DFT results

Within HSE06 + spin-orbit coupling, holes in MgZn2O3 (space group #9) is found to have a S (600 K, doping 1e+18 cm⁻³) of 793 μV/K, a S (600 K, doping 1e+19 cm⁻³) of 595 μV/K, a S (600 K, doping 1e+20 cm⁻³) of 398 μV/K and a S (600 K, doping 1e+21 cm⁻³) of 209 μV/K.

Conduction electrons in monoclinic Cu2GeS3 (space group #9) was studied in HSE06 + spin-orbit coupling, where its S (600 K, doping 1e+18 cm⁻³) equals -410 μV/K, its S (600 K, doping 1e+19 cm⁻³) equals -228 μV/K, its S (600 K, doping 1e+20 cm⁻³) equals -134 μV/K and its S (600 K, doping 1e+21 cm⁻³) equals -71 μV/K.

Conduction electrons in PrAsS (space group #62) was studied in DFT-HSE06, where its S (600 K, doping 1e+18 cm⁻³) equals -42 μV/K, its S (600 K, doping 1e+19 cm⁻³) equals -108 μV/K and its S (600 K, doping 1e+20 cm⁻³) equals -84 μV/K.

Within r2SCAN + spin-orbit coupling, holes in HfNi3 (space group R-3m) (remark: The undoped crystal's own electrons and holes change the coefficient by 10 μV/K or more up to 10²¹ per cm³ at 300 K, up to 10²¹ at 600 K and up to 10²¹ at 900 K, and the second set's often at heavier doping and lower temperature too. Those values, of which some even have their sign reversed, hang on the overlap, and on giving electrons and holes the same relaxation time. HSE06 gives these bands no gap) is found to have a S (600 K, doping 1e+18 cm⁻³) of -14 μV/K, a S (600 K, doping 1e+19 cm⁻³) of -14 μV/K, a S (600 K, doping 1e+20 cm⁻³) of -13 μV/K and a S (600 K, doping 1e+21 cm⁻³) of 6 μV/K.

Holes in CaSc2Se4 (space group #10) was studied in r2SCAN + spin-orbit coupling (remark: The undoped crystal's own electrons and holes change the coefficient by 10 μV/K or more up to 10¹⁸ per cm³ at 900 K, and the second set's often at heavier doping and lower temperature too. Those values hang on the gap, and on giving electrons and holes the same relaxation time. r2SCAN usually makes a gap too narrow. HSE06 gives these bands a gap of 1.42 eV), where its S (600 K, doping 1e+18 cm⁻³) equals 523 μV/K, its S (600 K, doping 1e+19 cm⁻³) equals 329 μV/K, its S (600 K, doping 1e+20 cm⁻³) equals 165 μV/K and its S (600 K, doping 1e+21 cm⁻³) equals 67 μV/K.

Within r2SCAN + spin-orbit coupling, conduction electrons in CuAu-I ordered InGaAs2 (space group #115) (remark: The undoped crystal's own electrons and holes change the coefficient by 10 μV/K or more up to 10¹⁸ per cm³ at 900 K, and the second set's often at heavier doping and lower temperature too. Those values hang on the gap, and on giving electrons and holes the same relaxation time. r2SCAN usually makes a gap too narrow. HSE06 gives these bands a gap of 0.59 eV) is found to have a S (600 K, doping 1e+18 cm⁻³) of -170 μV/K and a S (600 K, doping 1e+19 cm⁻³) of -71 μV/K.

Within HSE06 + spin-orbit coupling, conduction electrons in Ge2OF2 (space group #12) is found to have a S (600 K, doping 1e+18 cm⁻³) of -718 μV/K, a S (600 K, doping 1e+19 cm⁻³) of -520 μV/K, a S (600 K, doping 1e+20 cm⁻³) of -324 μV/K and a S (600 K, doping 1e+21 cm⁻³) of -147 μV/K.

Holes in K3(CO3)F (space group #167) was studied in r2SCAN + spin-orbit coupling (remark: The holes are so heavy that they may hop rather than move in bands, which the calculation assumes), where its S (600 K, doping 1e+18 cm⁻³) equals 772 μV/K, its S (600 K, doping 1e+19 cm⁻³) equals 573 μV/K, its S (600 K, doping 1e+20 cm⁻³) equals 375 μV/K and its S (600 K, doping 1e+21 cm⁻³) equals 174 μV/K.